Simulation summary

1. tetragonal InLa3Mg2 in P4/mmm, #123: r2SCAN meta-GGA unit-cell volume 188.8 Å³, number of formula units Z 1
2. tetragonal Ag3ScY2 in P4/mmm, #123: BEEF-vdW unit-cell volume (6 atoms) 139.4 Å³
3. monoclinic hexavanadium tridecaoxide in C2/m, #12: vdW-DF3-opt2 unit-cell volume 431.7 Å³, number of atoms in the cell 38
4. monoclinic Bi2Ba2O2Te3 in C2/m, #12: MACE-MPA-0 (machine-learned potential) unit-cell volume 566.3 Å³, number of formula units Z 2
5. triclinic Zn2B2O5 in P-1, #2: r2SCAN meta-GGA unit-cell volume (Z = 2) 173.3 Å³
6. Tl3CmS3 in P21/m: r²SCAN+rVV10 unit-cell volume 408.7 Å³, number of atoms in the cell 14
7. GdZn2Si2 in I4/mmm: DFT (PBEsol) unit-cell volume (10 atoms) 170.5 Å³
8. tetragonal vanadyl phosphate in P4/nmm, #129: SevenNet-0+D3(BJ) (machine-learned potential) unit-cell volume 164.4 Å³, number of atoms in the cell 14
9. tetragonal LaPtGe2Al in I4mm, #107: r2SCAN meta-GGA unit-cell volume (Z = 2) 201.6 Å³
10. zinc-blende CdTe in F-43m: MACE-MPA-0 (machine-learned potential) unit-cell volume 294.5 Å³, number of atoms in the cell 8, volume per atom 36.82 Å³
11. Pb2GaVO6 in Pmm2: DFT (PBEsol) unit-cell volume (10 atoms) 131.2 Å³, volume per atom 13.12 Å³
12. monoclinic Hg2Zn2SeTe3 in Cm, #8: Stillinger-Weber (force field) unit-cell volume 468.4 Å³, number of formula units Z 2, volume per atom 29.27 Å³
13. monoclinic Na3CsS2 in C2/m, #12: DFT (PBEsol) unit-cell volume 680.9 Å³, number of formula units Z 4
14. tetragonal AgPt4Ca2Si3 in P-4m2, #115: r2SCAN meta-GGA unit-cell volume 181.2 Å³, number of formula units Z 1, volume per atom 18.12 Å³
15. KBiTe2 in R-3m: rev-vdW-DF2 unit-cell volume (hexagonal axes, 12 atoms) 441.0 Å³
16. delta-Pd2Al3 in P-3m1: r2SCAN meta-GGA unit-cell volume 79.40 Å³, number of formula units Z 1
17. Zn2TeSe in P-4m2: r2SCAN meta-GGA unit-cell volume 102.3 Å³, number of atoms in the cell 4
18. tetragonal Mo3TaTi2 in P4mm, #99: r2SCAN meta-GGA unit-cell volume (Z = 1) 97.17 Å³
19. tetragonal Pd2GeSi2 in I4/mmm, #139: DFT (PBEsol) unit-cell volume (Z = 2) 160.2 Å³
20. MgCdSi2Sb4 in I-4: r2SCAN meta-GGA unit-cell volume 484.0 Å³, number of formula units Z 2
21. monoclinic Pd3CoGe2Si2 in Pm, #6: DFT (PBEsol) unit-cell volume (8 atoms) 114.7 Å³, volume per atom 14.33 Å³
22. lautite (CuAsS): PET-OMAD-S (machine-learned potential) unit-cell volume 226.9 Å³, number of formula units Z 4, volume per atom 18.91 Å³
23. tetragonal Zn4GeSiO8 in I-4, #82: rigid-ion Morse (force field) unit-cell volume (28 atoms) 327.7 Å³
24. trigonal AlGaIn2Sb4 in P3m1, #156: PET-OMAD-S (machine-learned potential) unit-cell volume 253.2 Å³, number of formula units Z 1, volume per atom 31.65 Å³